First-principles data

- millerite (NiS) [R3m]: revPBE spin moment of Ni 0.00 μB [expt.: NiS (NiAs type, P63/mmc): ordered moment 1.7 μB (for Ni, low-temperature phase, approximate)]
- La4Ni3O10 [Cmce]: vdW-DF-cx spin moment of Ni 0.00 μB